DFT results

With HSE, we obtain for Bi1 Ga1 Ge7 O18 [#2] a conduction-band DOS effective mass from HSE06 of 0.33 mₑ, a HSE06 Fermi surface complexity factor for electrons of 0.9, a HSE06 electron effective mass along the lightest direction of 0.30 mₑ, a HSE06 electron effective mass along the heaviest direction of 0.41 mₑ, a smallest HSE06-calculated vertical energy difference between the electron band and the next band near the CB edge of 0.27 eV and an assured Fermi surface complexity factor for electrons from HSE06 of 0.9.